At the r2SCAN+U level, VLu<sub>2</sub>O<sub>5</sub> (Pnma) shows a magnetic moment of 0.00 μB/atom. According to r2SCAN+U, Fe<sub>2</sub>O<sub>3</sub> (C2/m) has a magnetic moment of 0.00 μB/atom. When Fe2O3 (γ, spinel, Fd-3m) is measured, the saturation moment per atom is 0.46 μB. At the r2SCAN+U level, Cu<sub>2</sub>Y<sub>2</sub>Sr<sub>2</sub>O<sub>7</sub> (Ima2) shows a magnetic moment of 0.00 μB/atom. At the r2SCAN+rVV10 level, Hg<sub>4</sub>SeS<sub>3</sub> (Pmn2<sub>1</sub>) shows a magnetic moment of 0.00 μB/atom. According to r2SCAN+rVV10, U<sub>2</sub>Rb<sub>2</sub>Se<sub>5</sub> (Cmce) has a magnetic moment of 0.44 μB/atom. At the r2SCAN level, Ti<sub>2</sub>K<sub>3</sub>ON<sub>3</sub> (Pnma) shows a magnetic moment of 0.00 μB/atom. According to r2SCAN, RhMnSrP<sub>2</sub> (I-4m2) has a magnetic moment of 0.00 μB/atom. At the r2SCAN+U level, Mo<sub>3</sub>GdBaKO<sub>12</sub> (Cc) (remark: the magnetic order is undecided) shows a magnetic moment of 0.00 μB/atom. At the r2SCAN level, Al<sub>5</sub>Au<sub>2</sub>Mg<sub>3</sub> (C2/m) shows a magnetic moment of 0.00 μB/atom. At the r2SCAN level, CdZnSiTe4 (I-4) shows a magnetic moment of 0.00 μB/atom. At the r2SCAN level, CuBaLiTe<sub>2</sub> (Fddd) shows a magnetic moment of 0.00 μB/atom. At the r2SCAN+rVV10 level, PaCe<sub>2</sub>Ba<sub>3</sub>P<sub>6</sub> (C2/m) shows a magnetic moment of 0.08 μB/atom. At the r2SCAN level, Ag<sub>2</sub>Pd<sub>3</sub>Ba (Cmmm) shows a magnetic moment of 0.00 μB/atom. According to r2SCAN+rVV10, Cr<sub>2</sub>BaO<sub>5</sub> (Pmmn) (+1.5% uniaxial strain along [001]) has a magnetic moment of 0.00 μB/atom. At the r2SCAN+rVV10 level, Al<sub>2</sub>FeNiS<sub>5</sub> (Cm) shows a magnetic moment of 0.00 μB/atom. At the r2SCAN level, EuFe4P12 (Im-3) shows a magnetic moment of 0.31 μB/atom.